C3H9Cl2CuNO2 (space group P21/c) by r²SCAN+rVV10 => other spins edge below the valence band top 0.19 eV, other spins edge above the conduction band bottom 3.16 eV
C20H20Cl4CuN14 (space group P-1) by r²SCAN+rVV10 => other spins edge below the valence band top 0.40 eV, other spins edge above the conduction band bottom 0.00 eV
europium yttrium fluoride (EuYF5) (space group C2/c) by r2SCAN => other spins edge below the valence band top 6.55 eV, other spins edge above the conduction band bottom 0.19 eV
GdAlCO (space group R-3m) by r2SCAN => other spins edge below the valence band top 0.45 eV, other spins edge above the conduction band bottom 0.47 eV
Yb2Co(SO4)2(TeO3)2 (space group P-1) by r²SCAN+U => other spins edge below the valence band top 0.10 eV, other spins edge above the conduction band bottom 3.37 eV
CuNiF4 (space group Cmmm) by r²SCAN+U => other spins edge below the valence band top 0.32 eV, other spins edge above the conduction band bottom 2.05 eV
C16H24CoN2O14S2 (space group P-1) by r²SCAN+rVV10 => other spins edge below the valence band top 0.59 eV, other spins edge above the conduction band bottom 0.00 eV
ZnMnTi(PO4)3 (space group Cc) by r²SCAN+U => other spins edge below the valence band top 1.01 eV, other spins edge above the conduction band bottom 0.98 eV
rubidium lithium plutonium bromide (RbLiPuBr5) (space group C2/c) by r²SCAN+U => other spins edge below the valence band top 1.00 eV, other spins edge above the conduction band bottom 1.71 eV
Tl2PuBr2Cl4 (space group C2/m) by r²SCAN+U => other spins edge below the valence band top 0.17 eV, other spins edge above the conduction band bottom 1.10 eV
PdSiF6 (space group R-3) by r2SCAN => other spins edge below the valence band top 0.07 eV, other spins edge above the conduction band bottom 3.36 eV
V3OF7 (space group C2221) by r²SCAN+U => other spins edge below the valence band top 3.62 eV, other spins edge above the conduction band bottom 1.31 eV
strontium copper ruthenium oxide (SrCuRuO6) (space group C2) by r²SCAN+U => other spins edge below the valence band top 0.49 eV, other spins edge above the conduction band bottom 0.35 eV
EuGa2(SeO3)4 (space group P2/m) by r2SCAN => other spins edge below the valence band top 4.28 eV, other spins edge above the conduction band bottom 0.09 eV
RaCo2(PO4)2 (space group R-3) by r²SCAN+U => other spins edge below the valence band top 0.34 eV, other spins edge above the conduction band bottom 1.56 eV
rubidium scandium vanadium bromide (RbScVBr6) (space group P-31c) by r²SCAN+U+rVV10 => other spins edge below the valence band top 1.60 eV, other spins edge above the conduction band bottom 0.03 eV
Fe(AsF3)2(AsF6)2 (space group P21/c) by r²SCAN+U+rVV10 => other spins edge below the valence band top 1.85 eV, other spins edge above the conduction band bottom 0.18 eV
cesium cerium yttrium selenide (Cs3CeY2Se6) (space group C2/m) by r²SCAN+rVV10 => other spins edge below the valence band top 1.44 eV, other spins edge above the conduction band bottom 0.05 eV
francium osmium fluoride (Fr3OsF7) (space group P4/mbm) by r2SCAN => other spins edge below the valence band top 0.61 eV, other spins edge above the conduction band bottom 2.38 eV
sodium chromium vanadium selenide (NaCrVSe4) (space group Pm) by r2SCAN => other spins edge below the valence band top 0.12 eV, other spins edge above the conduction band bottom 0.94 eV
cadmium plutonium oxide (CdPu4O12) (space group C2/m) by r²SCAN+U => other spins edge below the valence band top 0.79 eV, other spins edge above the conduction band bottom 0.62 eV
barium osmium fluoride (BaOsF6) (space group R-3) by r2SCAN => other spins edge below the valence band top 0.67 eV, other spins edge above the conduction band bottom 2.34 eV
sodium lead plutonium chloride (NaPb2PuCl8) (space group P2/m) by r²SCAN+U => other spins edge below the valence band top 0.77 eV, other spins edge above the conduction band bottom 1.30 eV
NiC6N2H4Br2 (space group Pmc21) by r²SCAN+rVV10 => other spins edge below the valence band top 0.52 eV, other spins edge above the conduction band bottom 0.07 eV
Pu(SO4)(TeO3) (space group P21/c) by r²SCAN+rVV10 => other spins edge below the valence band top 0.61 eV, other spins edge above the conduction band bottom 0.97 eV
C28H24CoN6O8 (space group P-1) by r²SCAN+rVV10 => other spins edge below the valence band top 0.19 eV, other spins edge above the conduction band bottom 0.09 eV
Cs3Sr2UO6 (space group C2/m) by r²SCAN+U => other spins edge below the valence band top 1.36 eV, other spins edge above the conduction band bottom 0.01 eV
barium zinc iron oxide (BaZnFe6O11) (space group R-3m) by r²SCAN+U => other spins edge below the valence band top 0.50 eV, other spins edge above the conduction band bottom 0.43 eV
Na3MnTi2Se6 (space group P-1) by r2SCAN => other spins edge below the valence band top 0.66 eV, other spins edge above the conduction band bottom 0.22 eV
GaNb4Te4Se4 (space group F-43m) by r²SCAN+rVV10 => other spins edge below the valence band top 0.17 eV, other spins edge above the conduction band bottom 0.06 eV
V2Te2O7F2 (space group P-1) by r²SCAN+U+rVV10 => other spins edge below the valence band top 1.36 eV, other spins edge above the conduction band bottom 0.50 eV
C6H6BrCuNO4 (space group P21/c) by r²SCAN+rVV10 => other spins edge below the valence band top 0.20 eV, other spins edge above the conduction band bottom 1.02 eV